DFT results

Within r2SCAN meta-GGA, Cs2Hf6O13 (C2/m) (temperature: 300) is found to have a κL along c at 300 K (r2SCAN-BTE) of 4.12 W m⁻¹ K⁻¹.

LiBe2GaTe4 (I-42m) (temperature: 300) was studied in r2SCAN meta-GGA, where its κL along c at 300 K (r2SCAN-BTE) equals 14.38 W m⁻¹ K⁻¹ and its lattice thermal conductivity enhancement on isotopic purification at 300 K (r2SCAN) equals 8.8 %.